Computed values

Calculations on monoclinic BaCN2 (barium carbodiimide) in C2/m with evGW@r2SCAN yield a calculated band gap of 4.95 eV.
With r2SCAN+D3(BJ), we obtain for rhombohedral Y2TeH4 in R-3m (remark: without LO-TO splitting) a highest zone-center phonon frequency of 1156 cm⁻¹.
With r2SCAN meta-GGA, we obtain for rhombohedral Y3Sc3Al2N8 in R3m a volume of 11.8 Å³ per atom.
With r2SCAN+rVV10, we obtain for triclinic C26H14Cl2N2O4 in P-1 an elastic constant (C24) of 3.4 GPa, an elastic constant (C25) of -0.8 GPa, an elastic constant (C26) of -1.3 GPa, an elastic constant (C34) of 44.3 GPa, an elastic constant (C35) of 19.1 GPa and an elastic constant (C36) of 2.3 GPa.
Calculations on the (100) face of monoclinic NH4AsO2 (ammonium metaarsenite) in P21/c (terminated by H over NH2O, from the bulk band edges) with HSE06 hybrid DFT yield a surface ionization energy of 5.73 eV.
With r2SCAN+rVV10, we obtain for monoclinic Rb3Y2PaS6 in C2/m a net magnetic moment of 0.00 μB per atom.
With r2SCAN meta-GGA, we obtain for V_Si-V_O in tetragonal ZrSiO4 (zirconium(IV) silicate) in I41/amd (remark: the host may rearrange around v_O–v_Si(+1); v_O–v_Si can rearrange into a lower defect) a transition level above valence band (+1/-2) of 1.56 eV.
With r2SCAN+rVV10, we obtain for C8H12S2 in Cmce an electron density of states mass of 1.3 m_e, an effective density of conduction states at 300 K of 3.8e+19 per cm³, a distance to the next conduction band of 0.23 eV, a hole mass of 1.4 m_e, a hole density of states mass of 1.4 m_e and an effective density of valence states at 300 K of 4e+19 per cm³.
With r2SCAN meta-GGA, we obtain for zincblende magnesium telluride a shear modulus of 14 GPa and a Young's modulus of 36 GPa.
With r2SCAN+rVV10, we obtain for Sn2Te3 in P-3m1 a lowest optical phonon at the zone centre (negative if imaginary) of 37.89 cm⁻¹.
Calculations on electrons in MgB2C2 in Cmce with r2SCAN + spin-orbit coupling (remark: The undoped crystal's own electrons and holes change the coefficient by 10 μV/K or more up to 10¹⁸ per cm³ at 900 K, and the second set's often at heavier doping and lower temperature too. Those values hang on the gap, and on giving electrons and holes the same relaxation time. r2SCAN usually makes a gap too narrow. HSE06 gives these bands a gap of 1.85 eV) yield a highest power factor over relaxation time (300 K) of 23 ×10¹⁰ W/(m K² s), a highest power factor over relaxation time (600 K) of 62 ×10¹⁰ W/(m K² s) and a highest power factor over relaxation time (900 K) of 97 ×10¹⁰ W/(m K² s).
Calculations on tetragonal Sc2RhPd in P4/mmm with r2SCAN-L yield a formation energy of -0.93 eV per atom.
Calculations on Ta_W in barium tungsten oxide-II (crystallographic site 4e, x/a = 0.01, y/b = 0.16, z/c = 0.42) with r2SCAN with HSE06 band edges (remark: further charges may be stable) yield a transition level below conduction band (+2/+1) of 4.30 eV, a transition level above valence band (+1/-1) of 1.26 eV and a transition level below conduction band (+1/-1) of 3.87 eV.
With HSE06+D3(BJ), we obtain for monoclinic C5H5Cl3GaN in P21/c a formation energy of -0.43 eV per atom.
Calculations on tetragonal ScHfTaO6 in P42nm with r2SCAN + spin-orbit coupling yield a valence spin splitting of 0.00 meV and a conduction spin splitting of 14 meV.
With GAM, we obtain for rhombohedral RbIrSe2 in R-3m a formation energy of -0.37 eV per atom.
Calculations on orthorhombic RaMnN2 in Cmce with r2SCAN + spin-orbit coupling yield an orbital moments (spins along b, Mn) of -0.010 μB.
Calculations on orthorhombic K3SbS4 (potassium tetrathioantimonate) in Cmc21 with r2SCAN+rVV10 yield a shear modulus of 5.3 GPa, a Young's modulus of 14.6 GPa, a Poisson ratio of 0.37, a density of 2.69 g/cm³, a hydrostatic bulk modulus of 19.2 GPa and a universal anisotropy index of 12.
With r2SCAN+rVV10, we obtain for monoclinic RbNaNpCl5 in C2/c a formation energy of -2.30 eV per atom.
With r2SCAN+rVV10, we obtain for rhombohedral Fr6PoO6 in R-3 a mean electron effective mass of 0.36 electron masses.
Calculations on orthorhombic CrAl6 in Cmcm with r2SCAN meta-GGA yield a mean Bader charge (Cr) of -2.25 e and a mean Bader charge (Al) of 0.38 e.
With Boltzmann equation in PET-OMat, on a structure that the potential relaxed and DFT didn't, we obtain for monoclinic Ba3Sr2Co2N4 in P21/c (temperature: 300) a share of the lattice thermal conductivity that is tunnelling between modes at 300 K by the Boltzmann equation in a learned potential of 25.80 %, a share of the heat-carrying phonons' scattering that is by four-phonon collisions at 300 K by the Boltzmann equation in a learned potential of 10.7 %, a free path beyond which half of the heat is carried at 300 K by the Boltzmann equation in a learned potential of 20.2 nm, a lattice thermal conductivity along a at 300 K by the Boltzmann equation in a learned potential of 1.06 W/(m K), a lattice thermal conductivity along b at 300 K by the Boltzmann equation in a learned potential of 1.04 W/(m K) and a lattice thermal conductivity along c at 300 K by the Boltzmann equation in a learned potential of 1.12 W/(m K).
With r2SCAN+rVV10, we obtain for a-Si–Ge–O (29.7 at.% Si, 3.7 at.% Ge and 66.7 at.% O) (remark: a learned potential made the glass; this method failed its lab check; its conductivities tend to be low) a Allen-Feldman thermal conductivity at 300 K of 0.860 W/(m K) and a thermal diffusivity at 300 K of 0.521 mm²/s.
With DFT (PBEsol), we obtain for orthorhombic Ga2AlNP2 in Imm2 (under 2 GPa pressure) (remark: without LO-TO splitting) a highest zone-center phonon frequency of 550 cm⁻¹.